When Sr4Pd8In3Ga (space group Fmm2) is calculated with PET-OMat-S (machine-learned potential), the unit cell volume is 1541 Å³ and the number of formula units Z is 4. When orthorhombic S2Se2SnTi (space group Imm2, No. 44) is calculated with PET-OMAD-S (machine-learned potential), the conventional cell volume is 542.9 Å³ and the number of atoms in the cell is 24. We ran AM05 on rock salt gallium(III) nitride (space group Fm-3m, No. 225) and found that its cell volume V (Z = 4) is 75.26 Å³. We ran DFT-PBEsol on orthorhombic CN2Nb3 (space group Amm2, No. 38) and found that its unit cell volume (Z = 2) is 137.6 Å³. We ran DFT-PBEsol on VCo3Ni4 (space group I4/mmm) and found that its volume of the conventional unit cell is 168.5 Å³, its number of formula units Z is 2 and its volume per atom is 10.53 Å³. We ran HSE06+D3(BJ) on ScHBrI (space group R3m) and found that its unit cell volume (hexagonal axes, Z = 3) is 243.6 Å³ and its volume per atom is 20.30 Å³. We ran optB88-vdW on triclinic Sb2Se5Sn (space group P1, No. 1) and found that its cell volume is 274.3 Å³ and its number of atoms in the cell is 8. We ran PET-MAD-S 1.6 (machine-learned potential) on tetragonal BaIn2Po4 (space group I422, No. 97) and found that its unit cell volume is 565.9 Å³, its number of atoms in the cell is 14 and its volume per atom is 40.42 Å³. We ran optB86b-vdW+U on rhombohedral Bi2TeZn (space group R3m, No. 160) and found that its unit-cell volume (hexagonal axes, 12 atoms) is 404.1 Å³. We ran DFT (r2SCAN) on monoclinic AsGdO3 (space group P2_1/c, No. 14) and found that its unit cell volume (Z = 4) is 259.6 Å³. We ran DFT (r2SCAN) on trigonal Cd2F9K3Zn (space group P-3m1, No. 164) and found that its cell volume (Z = 1) is 233.1 Å³. We ran r2SCAN+D3(BJ)-ATM on cubic AlCuPdZr (space group F-43m, No. 216) and found that its cell volume (Z = 4) is 250.6 Å³. When monoclinic Ni5Zr (space group C2/m, No. 12) is calculated with PET-OMat-S (machine-learned potential), the unit cell volume is 148.2 Å³ and the number of atoms in the cell is 12. We ran SevenNet-0 (machine-learned potential) on monoclinic CrGaNbO8V (space group Cm, No. 8) and found that its cell volume (24 atoms) is 306.5 Å³. When tetragonal Co5Fe4 (space group I4/mmm, No. 139) is calculated with DFT (r2SCAN), the conventional cell volume is 204.4 Å³ and the number of atoms in the cell is 18. We ran PET-OMat-S (machine-learned potential) on cubic AgAlMgNi (space group F-43m, No. 216) and found that its cell volume V is 240.2 Å³ and its number of atoms in the cell is 16. When tetragonal Ag2BeSnTe4 (space group I-42m, No. 121) is calculated with DFT (r2SCAN), the cell volume V (16 atoms) is 485.5 Å³ and the volume per atom is 30.34 Å³. When trigonal In2Pd3Tb (space group P-3m1, No. 164) is calculated with DFT-PBE, the cell volume (6 atoms) is 115.3 Å³ and the volume per atom is 19.21 Å³. When rhombohedral PbS4TeZn4 (space group R3m, No. 160) is calculated with hybrid DFT (HSE06), the unit-cell volume (hexagonal axes, Z = 3) is 727.1 Å³. We ran r2SCAN+rVV10 on orthorhombic AgLaSe2 (space group P2_12_12_1, No. 19) and found that its cell volume (Z = 4) is 435.5 Å³. We ran DFT (r2SCAN) on cubic Hf2NbPt (space group Fm-3m, No. 225) and found that its cell volume V is 293.1 Å³ and its number of atoms in the cell is 16. When monoclinic ordered NbAs1.5P0.5 (space group C2/m, No. 12) is calculated with MACE-MPA-0 (machine-learned potential), the volume of the unit cell is 422.3 Å³, the number of atoms in the cell is 24 and the volume per atom is 17.59 Å³. We ran DFT (r2SCAN) on rhombohedral Al2As3Mn (space group R3m, No. 160) and found that its volume of the unit cell (hexagonal axes) is 390.1 Å³ and its number of formula units Z is 3. We ran r2SCAN+rVV10 on orthorhombic AsHgNa (space group Pnma, No. 62) and found that its unit cell volume (Z = 4) is 272.2 Å³. We ran DFT (LDA) on tetragonal Cu2Ge (space group P4/nmm, No. 129) and found that its volume of the conventional unit cell (Z = 2) is 78.14 Å³ and its volume per atom is 13.02 Å³. When trigonal Ge2N10Sc2Ti5 (space group P-3m1, No. 164) is calculated with r2SCAN+rVV10, the unit cell volume is 197.8 Å³ and the number of atoms in the cell is 19. When tetragonal O6SiTi2 (space group P4_2/mnm, No. 136) is calculated with DFT (r2SCAN), the cell volume V is 170.8 Å³ and the number of formula units Z is 2. When rhombohedral CoMnSb (space group R-3m, No. 166) is calculated with DFT (r2SCAN), the unit-cell volume (hexagonal axes, 18 atoms) is 295.9 Å³. We ran DFT-PBEsol on orthorhombic Co2MnRu3 (space group Amm2, No. 38) and found that its conventional cell volume (12 atoms) is 141.5 Å³ and its volume per atom is 11.79 Å³. We ran PET-OMAD-S (machine-learned potential) on GaAl2As3 (space group P3m1) and found that its unit-cell volume is 137.1 Å³ and its number of formula units Z is 1. We ran PET-MAD-S 1.6 (machine-learned potential) on rhombohedral AuCu3ScSn (space group R3m, No. 160) and found that its unit cell volume (hexagonal axes) is 285.9 Å³, its number of formula units Z is 3 and its volume per atom is 15.88 Å³. We ran SevenNet-0 (machine-learned potential) on L10 NiPt (space group P4/mmm, No. 123) and found that its cell volume (Z = 1) is 26.77 Å³.